## Co2NiSi3P6 in C2, -2.4% biaxial strain in the (010) plane
HSE06 results
remark: doubtful
calculated smallest direct gap: 0.604 eV

## CaAg(SeO3)2 in C2/c, #15
r2SCAN results
nearest neighbours (Se–O): 1.67 Å
nearest neighbours (Ag–O): 2.14 Å
nearest neighbours (Ca–O): 2.46 Å